We ran LDA on Ba2MnPtN (P4/mmm) (at 4 GPa) and found that its calculated energy gap is 0.0 eV.
When Ag2NiScF7 (Imm2) is calculated with r2SCAN+U, the density of states effective mass for electrons is 0.60 m_0, the NC (300 K) is 1.2e+19 cm^-3, the energy difference from the first conduction band to the next with the same spin is 1.76 eV, the hole effective mass mh* is 17 m_0, the hole density-of-states effective mass is 12 m_0 and the effective valence band density of states (300 K) is 1.1e+21 cm^-3.
When RbHf4Ta2N9 (P-1) is calculated with r2SCAN, the atomic volume is 16 Å3/atom.
When InTe3 (Cmcm) is calculated with r2SCAN+rVV10, the principal EFG component Vzz at the In site is -11.0 ×10²¹ V/m², the EFG asymmetry (In) is 0.02, the unsigned quadrupole coupling constant (QCC) of In is 206 MHz and the highest ν_NQR(In) is 34.3 MHz.
When triuranium silicide (I4/mmm) is calculated with r2SCAN, the mass density is 16.28 g/cm^3, the nearest-neighbor distance averaged over all atoms is 2.864 Å, the unit-cell parameter a is 5.970 Å, the unit cell dimension c is 8.497 Å and the shortest distance between uranium and a neighbouring atom is 2.780 Å. When U3Si (I4/mcm) is measured, the density is 15.59 g/cm³ (X-ray).
We ran HSE06 + SOC on electrons in the conduction band of stibioclaudetite (SbAsO3) and found that its Seebeck coefficient at room temperature and a carrier concentration of 1e+18 cm⁻³ is -554 μV/K, its Seebeck coefficient at room temperature and a carrier concentration of 1e+19 cm⁻³ is -357 μV/K, its Seebeck coefficient at room temperature and a carrier concentration of 1e+20 cm⁻³ is -174 μV/K and its Seebeck coefficient at room temperature and a carrier concentration of 1e+21 cm⁻³ is -52 μV/K.
We ran HSE06 on the (011) surface of zinc fluoride (Pbcn) (F termination above Zn, from the bulk band edges) and found that its surface ionization potential is 9.5 eV.
When CaAg2SiTe4 (I-42m) is calculated with PET-OMat-S+D3(BJ) (machine-learned potential) (remark: doubtful: it relaxed to a cell whose proportions differ from the given one's by over 8%), the lowest optical phonon frequency at Γ (imaginary shown as negative) is 37.89 1/cm.